Computed values

r2SCAN predicts that La6FeNiIn2 [#107] has a wavelength (dip in reflectance) of 400 nm and a reflectance (dip in reflectance) of 43 %.
r2SCAN+rVV10 predicts that Y4ScTe5 [I4/m] has a reflectance (450 nm) of 14 %, a reflectance (550 nm) of 20 %, a reflectance (633 nm) of 41 % and a reflectance (650 nm) of 45 %.
r2SCAN gives the (014) surface plane of ordered TiGe0.75Si0.25 [#11] (remark: on (014), next to Si and Ti, at a higher saddle than the lowest, with the bond at 1.26 Å) a transition-state energy for splitting N2 in r2SCAN of 0.594 eV.
r2SCAN+U predicts that Ca2Cu(PO4)2 [P-1] has a field gradient Vzz (Ca) of -2.74 ×10²¹ V/m², a field gradient's asymmetry (Ca) of 0.85, a quadrupole coupling size (Ca) of 2.71 MHz, a highest NQR line (Ca) of 0.535 MHz, a field gradient Vzz (Cu) of -10.7 ×10²¹ V/m² and a field gradient's asymmetry (Cu) of 0.16.